First-principles data

## PdNiZn2 (space group Pmmm)
PET-OMat-S (machine-learned potential) results
cell volume V (Z = 1): 53.05 Å³

## rhombohedral Sr$_{2}$La$_{2}$CuW$_{2}$O$_{12}$ (space group R$\bar{3}$m)
PET-OMat-S (machine-learned potential) results
cell volume V (hexagonal axes, 57 atoms): 747.4 Å³

## orthorhombic CoAs (cobalt arsenide) (space group Pnma)
GGA-PBE results
cell volume V (Z = 4): 107.8 Å³

## trigonal K$_{3}$H$_{2}$F (space group P$\bar{3}$m1)
GGA-PBEsol results
cell volume V: 122.3 Å³
number of atoms in the cell: 6